Simulation summary

With r2SCAN+U, we obtain for NiAs2O6 (space group P-31m) (at 300 K) a cubic forces at classical thermal displacements percent of harmonic of 10, a four phonon percent of heat carrying phonons scattering of 4 and a tunnelling percent of conductivity of 1. Calculations on BiAu3O6 (space group C2/m) (at 300 K) with DFT-r2SCAN yield a cubic forces at classical thermal displacements percent of harmonic of 15, a four phonon percent of heat carrying phonons scattering of 11 and a tunnelling percent of conductivity of 9. Calculations on barium iron tantalate (Ba2FeTaO6) (space group Fm-3m) (T/K = 600) with r2SCAN+U yield a cubic forces at classical thermal displacements percent of harmonic of 21, a four phonon percent of heat carrying phonons scattering of 12 and a tunnelling percent of conductivity of 16. With r2SCAN+rVV10, we obtain for Ba2TmInSe5 (space group Cmc21) (T/K = 300) a cubic forces at classical thermal displacements percent of harmonic of 21, a four phonon percent of heat carrying phonons scattering of 7 and a tunnelling percent of conductivity of 7. With DFT-r2SCAN, we obtain for Mg3Ta6O11 (space group P-3m1) (T/K = 600) a cubic forces at classical thermal displacements percent of harmonic of 17, a four phonon percent of heat carrying phonons scattering of 4 and a tunnelling percent of conductivity of 5. Calculations on V5S6 (space group P-31c) (T/K = 600) with DFT-r2SCAN yield a cubic forces at classical thermal displacements percent of harmonic of 24 and a four phonon percent of heat carrying phonons scattering of 6. Calculations on bcc tungsten (T/K = 600) with DFT-r2SCAN yield a cubic forces at classical thermal displacements percent of harmonic of 11, a four phonon percent of heat carrying phonons scattering of 23 and a tunnelling percent of conductivity of 0.00. Calculations on Cs2Ni3S4 (space group Fmmm) (T/K = 600) with DFT-r2SCAN yield a cubic forces at classical thermal displacements percent of harmonic of 29, a four phonon percent of heat carrying phonons scattering of 18 and a tunnelling percent of conductivity of 9. With DFT-r2SCAN, we obtain for Ta2Ir2GaSb (space group I-42d) (T/K = 600) a cubic forces at classical thermal displacements percent of harmonic of 17, a four phonon percent of heat carrying phonons scattering of 7 and a tunnelling percent of conductivity of 3. Calculations on CaBiO3 (space group R3) (T/K = 300) with DFT-r2SCAN yield a cubic forces at classical thermal displacements percent of harmonic of 17, a four phonon percent of heat carrying phonons scattering of 7 and a tunnelling percent of conductivity of 10. Calculations on norbergite-type Fe3BO6 (T/K = 600) with r2SCAN+U yield a cubic forces at classical thermal displacements percent of harmonic of 19, a four phonon percent of heat carrying phonons scattering of 10 and a tunnelling percent of conductivity of 21. With DFT-r2SCAN, we obtain for BiCuNiS3 (space group P212121) (at 600 K) a cubic forces at classical thermal displacements percent of harmonic of 28, a four phonon percent of heat carrying phonons scattering of 16 and a tunnelling percent of conductivity of 15. Calculations on L-SbOF (space group Pnma) (at 300 K) with r2SCAN+rVV10 yield a cubic forces at classical thermal displacements percent of harmonic of 15, a four phonon percent of heat carrying phonons scattering of 18 and a tunnelling percent of conductivity of 11. With DFT-r2SCAN, we obtain for AgGa5S8 (space group P-42m) (T/K = 600) a cubic forces at classical thermal displacements percent of harmonic of 25, a four phonon percent of heat carrying phonons scattering of 27 and a tunnelling percent of conductivity of 12. Calculations on Y2Si4CN6 (space group P21/c) (T/K = 600) with DFT-r2SCAN yield a cubic forces at classical thermal displacements percent of harmonic of 16, a four phonon percent of heat carrying phonons scattering of 21 and a tunnelling percent of conductivity of 43. With DFT-r2SCAN, we obtain for Ga8As7N (space group F-43m) (at 600 K) a cubic forces at classical thermal displacements percent of harmonic of 23, a four phonon percent of heat carrying phonons scattering of 16 and a tunnelling percent of conductivity of 5. Calculations on Mg3Se2S (space group Cc) (at 300 K) with r2SCAN+rVV10 yield a cubic forces at classical thermal displacements percent of harmonic of 22 and a four phonon percent of heat carrying phonons scattering of 10. Calculations on CuCr(PO4)2 (space group P21/m) (T/K = 600) with r2SCAN+U yield a cubic forces at classical thermal displacements percent of harmonic of 19, a four phonon percent of heat carrying phonons scattering of 12 and a tunnelling percent of conductivity of 12. Calculations on Sr2ZrSnO6 (space group P21/c) (T/K = 300) with DFT-r2SCAN yield a cubic forces at classical thermal displacements percent of harmonic of 14, a four phonon percent of heat carrying phonons scattering of 9 and a tunnelling percent of conductivity of 12. With DFT-r2SCAN, we obtain for cubic BaNbO3 (T/K = 600) a cubic forces at classical thermal displacements percent of harmonic of 18, a four phonon percent of heat carrying phonons scattering of 6 and a tunnelling percent of conductivity of 4. With r2SCAN+rVV10, we obtain for In2GeTe (space group I-42d) (T/K = 300) a cubic forces at classical thermal displacements percent of harmonic of 20, a four phonon percent of heat carrying phonons scattering of 23 and a tunnelling percent of conductivity of 2. Calculations on lithium sodalite (Li4Al3Si3O12Cl) (T/K = 600) with DFT-r2SCAN yield a cubic forces at classical thermal displacements percent of harmonic of 20, a four phonon percent of heat carrying phonons scattering of 16 and a tunnelling percent of conductivity of 22. With DFT-r2SCAN, we obtain for Ag2Sc2GeO6 (space group C2/m) (T/K = 600) a cubic forces at classical thermal displacements percent of harmonic of 23, a four phonon percent of heat carrying phonons scattering of 22 and a tunnelling percent of conductivity of 10. Calculations on fergusonite erbium niobate (T/K = 300) with DFT-r2SCAN yield a cubic forces at classical thermal displacements percent of harmonic of 14, a four phonon percent of heat carrying phonons scattering of 7 and a tunnelling percent of conductivity of 8.